Simulation summary

Calculations on Ag₂Au₇Zn₂ (P1̄, triclinic) with r2SCAN yield an orbital-resolved DOS at E_F for Ag 4d (eV⁻¹ per Ag atom) of 0.039, an orbital-resolved DOS at E_F for Au 5d (eV⁻¹ per Au atom) of 0.071 and an orbital-resolved DOS at E_F for Zn 3d (eV⁻¹ per Zn atom) of 0.004. Calculations on Ba2TaAs3 (Cmce) with r2SCAN+rVV10 yield a minimum Ta–As interatomic distance of 2.41 Å and a minimum Ba–As interatomic distance of 3.25 Å. With r2SCAN+U, we obtain for NiFe5O8 (C2/m) a saturation magnetic polarisation J_s of 0.47 T. Calculations on TlGaF₄ (P4/mmm, tetragonal) with PBEsol (remark: doubtful: two programs disagree under PBEsol) yield a mean atomic volume of 16 Å³/atom. Calculations on Na₃GaCr₂Se₆ (C2/m, monoclinic) with r2SCAN yield a heat of formation of -1.0 eV/atom. With PBEsol, we obtain for MgCdCoAs₂O₈ (P1, triclinic) (+0.8% isotropic strain within the (001) plane) a largest Mg–ligand distance in the first coordination shell of 2.147 Å and a lattice strain Δd/d_0 of the (001) planes of -0.449 %. Calculations on Ga₄Se₃S (P6₃mc, hexagonal) with r2SCAN+rVV10 with the gap of HSE06, with independent particles yield a maximum refractive index over all polarization directions at a wavelength of 1550 nm of 2.67. Calculations on Li₄IrO₅ (I4/m, tetragonal) with r2SCAN yield an E_hull of 54 meV atom⁻¹, an E_coh of 4.40 eV/atom, a theoretical density of 5.78 g/cc and an E_form (SOC) of -1.647 eV/atom. With r2SCAN, we obtain for a chalcopyrite beryllium silicon nitride(110) slab (BeSiN₂-terminated, with BeSiN₂ beneath, from the bulk band edges) a surface IP of 7.1 eV. Calculations on Ca2Mg2(CN2)N2 (R-3m) with HSE06, of the electrons alone, at long wavelengths yield a Δn of 0.216 and a refr. index of 2.025. With HSE06, we obtain for SrRhF₅ (C2/c, monoclinic) a theoretical E_g of 3.0 eV. Calculations on La₇GeP₅ (Cmcm, orthorhombic) with r2SCAN+rVV10 yield a mean atomic volume of 29 Å³/atom. Calculations on YPd₂Mg₃ (P6/mmm, hexagonal) with optB86b-vdW yield a mean atomic volume of 20 Å³/atom. Calculations on ZnLuAlS₄ (I4̄, tetragonal) with PBEsol yield a polycrystalline shear modulus in the Voigt-Reuss-Hill approximation of 11.76 GPa, a Hill-averaged Young's modulus of 31.13 GPa, a stiffness matrix element C11 of 109.2 GPa, a stiffness matrix element C12 of 27.98 GPa and a stiffness matrix element C13 of 24.09 GPa. Calculations on dibarium magnesium disilicate (C2/c, monoclinic) (calculated at 300 K) with r2SCAN yield a frequency at 50% cumulative lattice thermal conductivity for 100 nm grains of 66 1/cm and a frequency at 90% cumulative lattice thermal conductivity for 100 nm grains of 437 1/cm. With r2SCAN, we obtain for BaZn3Al2 (Cmcm) an imaginary dielectric function ε_2 (interband only) at 0.5 eV of 68, an imaginary dielectric function ε_2 (interband only) at 0.75 eV of 45, an imaginary dielectric function ε_2 (interband only) at 1 eV of 39, an imaginary dielectric function ε_2 (interband only) at 1.25 eV of 43, an imaginary dielectric function ε_2 (interband only) at 1.5 eV of 42 and an imaginary dielectric function ε_2 (interband only) at 2 eV of 33.